First-principles data

K2LiAlAs2 (space group Ibam) / r²SCAN+rVV10 / magnetic moment per formula unit 0.00 μB
rhombohedral LiCrCoIO₆ (space group R3) / vdW-DF-cx (remark: another spin order may be lower) / magnetic moment per formula unit 2.99 μB
hexagonal HgVCl₃ (space group P6₃/mmc) / r²SCAN+U / magnetic moment per formula unit 0.00 μB
Mg3TeSe2 (space group Cmc21) / r²SCAN+rVV10 / magnetic moment per formula unit 0.00 μB
monoclinic La₃Cu₃As₄ (space group C2/m) / r²SCAN / magnetic moment per formula unit 0.00 μB
KEu2GaP2 (space group Ibam) / PBE+U (remark: another spin order may be lower) / magnetic moment per formula unit 14.00 μB
Cu2CoMnS4 (space group P-421m) / r²SCAN / magnetic moment per formula unit 0.00 μB
cubic Hf₄Co₇Si₆ (space group Im3̄m) / r²SCAN / magnetic moment per formula unit 0.85 μB
Ru7Ir (space group P4/mmm) / vdW-DF-C09 (remark: another spin order may be lower) / magnetic moment per formula unit 3.59 μB
tetragonal CaPr₂Ta₂N₆ (space group I4/mmm) / r²SCAN (remark: 4f moments left out) / magnetic moment per formula unit 0.00 μB
cubic ZrIrCoAl (space group F4̄3m) / DFT-LDA (remark: other calculations of this phase find no net moment) / magnetic moment per formula unit 0.82 μB
HfZrIr2Sn2 (space group P-6) / r²SCAN / magnetic moment per formula unit 0.00 μB
Hg2Zn3Te5 (space group P-4m2) / r²SCAN+rVV10 / magnetic moment per formula unit 0.00 μB
rhombohedral MgMn₃CoNi₃ (space group R3̄m) / r²SCAN / magnetic moment per formula unit 14.0 μB
orthorhombic ZrIrSi (space group Pnma) / r²SCAN+rVV10 / magnetic moment per formula unit 0.00 μB
hexagonal Na₃Mg₂NbO₆ (space group P6₃22) / r²SCAN / magnetic moment per formula unit 0.00 μB